{"compound": "ZnCu₃La₂", "space_group": "No. 69", "method": "r2SCAN", "Re εr at 633 nm wavelength": -13, "imaginary part of the dielectric constant at a wavelength of 633 nm": 7.5}
{"compound": "TcSrPH", "space_group": "No. 129", "method": "r2SCAN", "Re εr at 633 nm wavelength": 8.6, "imaginary part of the dielectric constant at a wavelength of 633 nm": 6.6}
{"compound": "V₄C₂P", "space_group": "No. 63", "method": "r2SCAN", "Re εr at 633 nm wavelength": -3.0, "imaginary part of the dielectric constant at a wavelength of 633 nm": 21}
{"compound": "Y2Zn3Ga5", "space_group": "Ibam", "method": "r2SCAN", "Re εr at 633 nm wavelength": 2.4, "imaginary part of the dielectric constant at a wavelength of 633 nm": 29}